{"formula": "orthorhombic YMoN3", "sg": "Pmc2_1, No. 26", "xc": "HSE06", "cell volume V (10 atoms) [Å³]": 128.7, "volume per atom [Å³]": 12.87}
{"formula": "orthorhombic NbZrCN", "sg": "Pmm2, No. 25", "xc": "PBEsol", "volume of the unit cell [Å³]": 91.15, "number of formula units Z": 2, "volume per atom [Å³]": 11.39}
{"formula": "trigonal Be3MgS3Se", "sg": "P3m1, No. 156", "xc": "r2SCAN", "volume of the unit cell [Å³]": 136.7, "number of formula units Z": 1}
{"formula": "InCdBiBr6", "sg": "P312", "xc": "HSE06", "cell volume (9 atoms) [Å³]": 337.6}
{"formula": "NaBC", "sg": "R3m", "xc": "r2SCAN+rVV10", "unit cell volume (hexagonal axes, Z = 3) [Å³]": 89.37}
{"formula": "tetragonal GaAl4P5", "sg": "I-4, No. 82", "xc": "SevenNet-0 (machine-learned potential)", "unit cell volume (20 atoms) [Å³]": 417.4}
{"formula": "SnGeSb4Te8", "sg": "Cm", "xc": "PBE+D3(BJ)", "unit cell volume (28 atoms) [Å³]": 868.0}
{"formula": "monoclinic SrB2O3(OH)2", "sg": "P2/c, No. 13", "xc": "r2SCAN+rVV10", "unit cell volume [Å³]": 534.0, "number of atoms in the cell": 60}
{"formula": "CuBe", "sg": "Pm-3m", "xc": "PBEsol", "unit cell volume (Z = 1) [Å³]": 18.90}
{"formula": "orthorhombic W6Mo", "sg": "Fmmm, No. 69", "xc": "r2SCAN+SOC", "unit cell volume (28 atoms) [Å³]": 444.8}
{"formula": "trigonal WMo2Te2Se4", "sg": "P3m1, No. 156", "xc": "r2SCAN+rVV10", "cell volume (Z = 1) [Å³]": 205.9}
{"formula": "K2CuAuO2", "sg": "Imm2", "xc": "HSE06+D3", "volume of the conventional unit cell [Å³]": 473.5, "number of formula units Z": 4, "volume per atom [Å³]": 19.73}